DFT results

## Pt2S4Sr (P21/m)
DFT-r2SCAN results
elastic constant C46: -9.9 GPa

## LuO8RbS2 (P2/c)
DFT-r2SCAN results
elastic constant C44: 28.1 GPa
elastic constant C55: 17.4 GPa
elastic constant C66: 32.3 GPa
elastic constant C15: -4.6 GPa
elastic constant C25: 0.0 GPa
elastic constant C35: -11.7 GPa

## ZnP4 (P21/c)
DFT-r2SCAN results
elastic constant C46: -6.1 GPa

## Ag2BeGeSe4 (I-4)
DFT-r2SCAN results
elastic constant C16: -0.2 GPa

## AgO6V2 (P-1)
DFT-r2SCAN results
elastic constant C44: 59.2 GPa
elastic constant C55: 30.2 GPa
elastic constant C66: 54.4 GPa
elastic constant C14: 17.0 GPa
elastic constant C15: -8.2 GPa
elastic constant C16: 5.2 GPa

## Co5Ir2 (C2/m)
DFT-r2SCAN results
elastic constant C11: 364 GPa
elastic constant C12: 190 GPa
elastic constant C13: 131 GPa
elastic constant C22: 301 GPa
elastic constant C23: 181 GPa
elastic constant C33: 363 GPa

## AgNb2S2Se4 (C2/m)
r²SCAN+rVV10 results
elastic constant C44: 16.0 GPa
elastic constant C55: 13.1 GPa
elastic constant C66: 7.8 GPa
elastic constant C15: 1.4 GPa
elastic constant C25: 2.9 GPa
elastic constant C35: 16.3 GPa

## CGe2La2Ni2 (C2/m)
DFT-r2SCAN results
elastic constant C46: 13.6 GPa

## Li2UO4 (lithium uranate) (Pnma)
DFT-r2SCAN results
elastic constant C11: 165 GPa
elastic constant C12: 44.8 GPa
elastic constant C13: 38.1 GPa
elastic constant C22: 151 GPa
elastic constant C23: 50.5 GPa
elastic constant C33: 142 GPa

## Nb2SbTi (P42/mmc)
DFT-r2SCAN results
elastic constant C11: 270 GPa
elastic constant C12: 111 GPa
elastic constant C13: 104 GPa
elastic constant C33: 274 GPa
elastic constant C44: 51.4 GPa
elastic constant C66: 9.8 GPa

## Al3Ge2IrMg3 (P-62m)
DFT-r2SCAN results
elastic constant C11: 128 GPa
elastic constant C12: 59.2 GPa
elastic constant C13: 73.0 GPa
elastic constant C33: 131 GPa
elastic constant C44: 47.1 GPa

## Ta2Te6Zr (C2/m)
r²SCAN+rVV10 results
elastic constant C11: 40.0 GPa
elastic constant C12: 18.3 GPa
elastic constant C13: 16.8 GPa
elastic constant C22: 93.9 GPa
elastic constant C23: 13.9 GPa
elastic constant C33: 83.3 GPa

## C6H6CeNO8S (P-1)
r²SCAN+rVV10 results
elastic constant C44: 22.4 GPa
elastic constant C55: 14.1 GPa
elastic constant C66: 8.3 GPa
elastic constant C14: -3.2 GPa
elastic constant C15: 1.7 GPa
elastic constant C16: -2.3 GPa

## ordered SnTe0.25Se0.75 (Pm)
r²SCAN+rVV10 results
elastic constant C46: 0.7 GPa

## Pt3Si5Zn (C2/c)
DFT-r2SCAN results
elastic constant C46: -0.1 GPa

## Mg3Rh4Zr (P4/mmm)
DFT-r2SCAN results
elastic constant C11: 241 GPa
elastic constant C12: 89.8 GPa
elastic constant C13: 98.9 GPa
elastic constant C33: 221 GPa
elastic constant C44: 74.9 GPa
elastic constant C66: 68.0 GPa